Calculated properties

PET-OMAD-S (machine-learned potential) run on KLaTi₂O₆ (P4/mmm, no. 123) finished: unit-cell volume = 118.8 Å³, number of atoms in the cell = 10